## hexagonal titanium monoselenide in P6_3/mmc, hexagonal, uniaxial strain ∥ [0001]: -1%
r2SCAN results
min. optical phonon freq. at Γ (imag. as negative): 172.2 1/cm

## monoclinic HgPdBr6 in C2/m, monoclinic
r²SCAN+rVV10 results
theoretical min. direct gap (incl. SOC): 0.56 eV